Computed values

crystal  space group  system  theory  remark  result
MnFeSi2O6  C2/c  (110) surface, ending in O over Mn, from the bulk band edges  HSE06  -  surface electron affinity 2.73 eV
V5Ge  P-62m  at the lattice parameters of Ti5Ge  PBEsol  -  calculated band gap 0.00 eV
MgCd5ZnTe7  R3m  -2% uniaxial strain along [11-20]  r2SCAN  -  volume 33.8 Å³/atom
Al2Sr3N4(010) surface  Pnna  top layer half a plane of SrAl, then N  r2SCAN  -  surface energy 1.23 J/m2
β-Al2Ca3N4  -  neutral Al vacancy defect, Al-rich conditions  r2SCAN  -  formation energy 7.25 eV
amorphous HfO2/crystalline Ta3Hf interface, interfacial oxygen 4.5 nm⁻²  -  -  r2SCAN  a learned potential made the glass; this method failed its lab check  effective work function 3.677 eV
rhombohedral cesium germanium triiodide  -  -  r2SCAN+rVV10 and r2SCAN  -  electron Frohlich coupling 1.45; electron polaron binding 25 meV; electron polaron mass 0.36 m_e; hole Frohlich coupling 0.879; hole polaron binding 15 meV; hole polaron mass 0.13 m_e
Pt2NiSc4  R-3m  -  Eliashberg theory (on r2SCAN's linear response, with PBEsol's spin-orbit correction)  -  Sommerfeld coefficient γ in r2SCAN, with any correction for spin-orbit coupling 8.90 mJ/(mol K²); superconducting temperature by anisotropic Eliashberg theory in r2SCAN, with any correction for spin-orbit coupling 0.0 K; electron-phonon coupling λ 0.19; superconducting temperature by isotropic Eliashberg theory 0.0 K; product of λ and the phonons' mean square energy in r2SCAN, with any correction for spin-orbit coupling 71 meV²; logarithmic mean energy of the phonons that couple in r2SCAN, with any correction for spin-orbit coupling 15.5 meV
Al3Tl2K2Si3O12Cl  P23  -  HSE06  -  calculated band gap 5.48 eV
beta-gallium(III) oxide  C2/m  -  r2SCAN  -  depth of the self-trapped hole's level 1.84 eV; hole self-trapping energy 0.68 eV
MoCoGe  Pnma  at 4 GPa  r2SCAN  -  lattice constant a 6.077 Å; lattice constant b 3.682 Å; lattice constant c 6.962 Å; density 9.699 g/cm³; mean distance to the nearest neighbour 2.381 Å; shortest distance from Mo to its first shell of neighbours 2.555 Å
Fe8TiY3  R3m  -  r2SCAN  -  bulk modulus 112 GPa
Tl2KBS3  P21/m  -  r2SCAN+rVV10 shifted to the HSE06 gap  -  calculated onset above band gap 0.51 eV; onset of direct absorption at 10 per μm 2.82 eV; direct absorption at 589 nm 0.075 per μm; efficiency of an ideal solar cell 0.5 μm thick by direct absorption 12.1 %
NiTi2  I4/mmm  (001)-plane biaxial strain: -1.2%  HISS  -  lowest optical phonon at the zone centre (negative if imaginary) 171.3 cm⁻¹
HfTe3 (10-1) (P21/m)/AgScO2 (01-12) (R-3m) stack  -  -  r2SCAN+rVV10 with HSE06 band edges  this method failed a lab check: a barrier's change between two metals on one substrate  electron barrier 1.66 eV; hole barrier 1.86 eV
Ba2AlTaO6  Fm-3m  -  PBEsol0  -  calculated smallest direct gap 5.820 eV